Calculated properties

Formula	Space group	experiment	Functional	Result
Cu₃CsS₂	P3̄m1	-	hybrid DFT (HSE06)	high-frequency relative permittivity 4.25; refractive index (RI) 2.06; birefringence magnitude 0.324; normal-incidence reflectance below the band gap 0.120; clamped-ion polarisability 19.5 Å³ per formula unit
CsGaS2-mC16	C2/c	-	r2SCAN and r2SCAN+rVV10	high-frequency relative permittivity 3.66; ionic contribution to the dielectric constant 3.52; refractive index (RI) 1.91; birefringence magnitude 0.225; normal-incidence reflectance below the band gap 0.098; clamped-ion polarisability 13.5 Å³ per formula unit
calcium orthovanadate	C2/m	Ca3V2O8 (R3c): refractive index = 1.89 (single crystal, about 2% Nd)	hybrid DFT (HSE06)	high-frequency relative permittivity 3.50; refractive index (RI) 1.87; birefringence magnitude 0.057; normal-incidence reflectance below the band gap 0.092; clamped-ion polarisability 18.2 Å³ per formula unit
ZrCaGeO₅	P1̄	-	hybrid DFT (HSE06)	high-frequency relative permittivity 3.45; refractive index (RI) 1.86; birefringence magnitude 0.083; normal-incidence reflectance below the band gap 0.090; clamped-ion polarisability 11.4 Å³ per formula unit